DFT results

Y3SeS2 (P-3m1) by r2SCAN+SOC => density of electronic states g(E) within roughly 0.2 eV on either side of the Fermi level 0.471 states/eV per atom
monoclinic SnV2S6 (C2/m), spin-paired calculation by r2SCAN+D3(BJ) => unit-cell edge length a 11.79 Å, b-axis lattice constant 3.349 Å, c-axis lattice parameter 9.843 Å, mass per unit volume 3.944 g/cc, mean nearest-neighbor separation 2.372 Å
antifluorite dilithium sulfide, (110) slab by r2SCAN => surface formation energy 0.53 J m⁻²
orthorhombic La3MoO7 (P212121) by r2SCAN+U => bulk modulus B0 118 GPa
tetragonal MgBeSe2 (I-42d), Al dopant on a Be site (Al_Be), growth conditions most conducive to defect formation by r2SCAN with HSE06 band edges (remark: further charges may be stable) => midgap formation energy -0.18 eV
tetragonal TaPt3Al2 (P4/mmm) by r2SCAN => volume 14.9 Å3/atom
cubic V6InGe (Pm-3) by r2SCAN => unscreened plasma frequency 1.92 eV, root mean square (RMS) electron velocity on the Fermi surface 1.45 ×10⁵ m/s, product of electrical resistivity ρ and carrier mean free path λ 21.3 ×10⁻¹⁶ Ω m²
monoclinic ZrGe2O6 (C2/c) by r2SCAN => Fröhlich α (electrons) 2.51, stabilisation energy of the electron polaron 189 meV, Fröhlich electron-phonon coupling parameter for holes 5.47, averaged LO-phonon energy ELO 73 meV
4Hb-TaS2 (P63/mmc), +1% biaxial strain in the (0001) plane by r2SCAN+D3(BJ) => density of electronic states g(E) within roughly 0.4 eV on either side of the Fermi level 0.529 states/eV per atom, E_strain 2.996 meV atom⁻¹, average in-plane normal stress (+ tensile, − compressive) 2.444 GPa
hexagonal LaCu2Al3 (P6/mmm) by r2SCAN => E_form -0.48 eV atom⁻¹
rhombohedral Sn2Bi2STe4 (R3m) by LDA (remark: doubtful: the gap is so narrow that the bands may be inverted) => hole effective mass mh* harmonically averaged over directions 0.379 m_e
tetragonal La2NiIrGa (P4/nmm) by r2SCAN => density of states at the Fermi level 0.69 per eV per atom